Simulation summary

We ran PBEsol on AgHg2InS4 (space group I-42m, #121) (uniaxial strain ε = +1% along [001]) and found that its energy relative to the unstrained cell is 0.194 meV/atom and its uniaxial stress, positive in tension is 0.255 GPa.
We ran r2SCAN on BeZn3Te4 (space group I-42m, #121) ((001)-plane biaxial strain: -1%) and found that its energy relative to the unstrained cell is 1.326 meV/atom and its mean in-plane stress, positive in tension is -0.800 GPa.
We ran PET-MAD-S 1.6 (machine-learned potential) on Ba2CaNbO6 (space group C2/m, #12) (uniaxial strain ε = -3% along [100]) and found that its energy relative to the unstrained cell is 6.418 meV/atom and its uniaxial stress, positive in tension is -4.478 GPa.
When Ni3In2Te2 (space group C2/m, #12) ((100)-plane biaxial strain: +1.5%) is calculated with PET-OMAD-S (machine-learned potential), the energy relative to the unstrained cell is 2.507 meV/atom and the mean in-plane stress, positive in tension is 1.426 GPa.
When YTlSe2 (space group P63/mmc, #194) ((0001) plane strained biaxially by +2%, remaining dimensions unchanged) is calculated with PBEsol, the energy relative to the unstrained cell is 6.690 meV/atom and the mean in-plane stress, positive in tension is 1.857 GPa.
When CrGaB2O6 (space group R-3, #148) (uniaxial strain ε = +0.75% along [0001]) is calculated with PET-OMat-S (machine-learned potential), the energy relative to the unstrained cell is 0.306 meV/atom and the uniaxial stress, positive in tension is 1.431 GPa.
We ran LDA on Te4As3PI4 (space group P3m1, #156) (uniaxial strain ε = +2.4% along [1-100]) and found that its energy relative to the unstrained cell is 3.064 meV/atom and its uniaxial stress, positive in tension is 1.424 GPa.
We ran PET-OMat-S (machine-learned potential) on In3Ga2P2As3 (space group Imm2, #44) ((010) plane strained biaxially by -3.6%, remaining dimensions unchanged) and found that its energy relative to the unstrained cell is 31.36 meV/atom and its mean in-plane stress, positive in tension is -5.767 GPa.
We ran rVV10 on GeBi2SeTe3 (space group R3m) (+3.6% biaxial strain in the (11-20) plane, other dimensions held) and found that its energy relative to the unstrained cell is 18.49 meV/atom and its mean in-plane stress, positive in tension is 2.238 GPa.
When Cs2SiS3 (space group C2/m, #12) (uniaxial strain ε = +2% along [100]) is calculated with r2SCAN, the energy relative to the unstrained cell is 0.870 meV/atom and the uniaxial stress, positive in tension is 0.464 GPa.
When BaSr2CaTe4 (space group P2/m) (+1% biaxial strain in the (100) plane, other dimensions held) is calculated with r2SCAN, the energy relative to the unstrained cell is 1.858 meV/atom and the mean in-plane stress, positive in tension is 0.766 GPa.
When AlB4N5 (space group I-4m2, #119) ((001)-plane biaxial strain: -2.25%) is calculated with PBEsol, the energy relative to the unstrained cell is 15.96 meV/atom and the mean in-plane stress, positive in tension is -17.65 GPa.
When ordered Si0.5Sn0.5 (space group Imm2, #44) (uniaxial strain ε = -4.5% along [001]) is calculated with MACE-MPA-0 (machine-learned potential), the energy relative to the unstrained cell is 7.368 meV/atom and the uniaxial stress, positive in tension is -1.721 GPa.
When AgCuHgGeS4 (space group I-4) (-3% uniaxial strain along [100]) is calculated with r2SCAN, the energy relative to the unstrained cell is 2.343 meV/atom and the uniaxial stress, positive in tension is -1.119 GPa.
When Cu2ZnSiSe2Te2 (space group Fmm2, #42) (uniaxial strain ε = +2% along [001]) is calculated with LDA, the energy relative to the unstrained cell is 1.508 meV/atom and the uniaxial stress, positive in tension is 1.074 GPa.
When InGa3P3Sb (space group P3m1, #156) ((11-20)-plane biaxial strain: +0.8%) is calculated with PET-OMat-S (machine-learned potential), the energy relative to the unstrained cell is 1.219 meV/atom and the mean in-plane stress, positive in tension is 0.978 GPa.
We ran rVV10 on Br2ICl (space group C2/m, #12) ((001)-plane biaxial strain: -3%) (remark: doubtful: it relaxed to a cell whose proportions differ from the given one's by over 8%) and found that its energy relative to the unstrained cell is 3.473 meV/atom and its mean in-plane stress, positive in tension is -0.589 GPa.
We ran PET-MAD-S 1.6+D3(BJ) (machine-learned potential) on WMoSSe2Te (space group P3m1, #156) ((0001)-plane biaxial strain: +2%) and found that its energy relative to the unstrained cell is 10.27 meV/atom and its mean in-plane stress, positive in tension is 3.817 GPa.
We ran r2SCAN+SOC on Mg4CuGa (space group I422, #97) ((100)-plane biaxial strain: +1.5%) (remark: doubtful) and found that its energy relative to the unstrained cell is 1.179 meV/atom.
When Sr3SSe2 (space group P-3m1, #164) (uniaxial strain ε = +0.5% along [1-100]) is calculated with LAK, the energy relative to the unstrained cell is 0.118 meV/atom and the uniaxial stress, positive in tension is 0.359 GPa.
We ran SevenNet-l3i5 (machine-learned potential) on Sc2ZnGeO6 (space group R3, #146) (under +5.4% shear between [11-20] and [1-100]) and found that its energy relative to the unstrained cell is 8.404 meV/atom and its shear stress is 4.285 GPa.
We ran r2SCAN on MgVO3 (space group Cmcm, #63) ((010)-plane biaxial strain: -3%) (remark: doubtful: two programs disagree under PBEsol) and found that its energy relative to the unstrained cell is 17.47 meV/atom.
When Mn2Hf3Si4 (space group C2/m, #12) ((001)-plane biaxial strain: +1.5%) is calculated with PET-OMAD-S (machine-learned potential), the energy relative to the unstrained cell is 6.983 meV/atom and the mean in-plane stress, positive in tension is 4.833 GPa.
We ran PET-OMAD-S (machine-learned potential) on In4AlP2Sb3 (space group C2, #5) (under +5.4% shear between [001] and [010]) and found that its energy relative to the unstrained cell is 8.408 meV/atom and its shear stress is 1.686 GPa.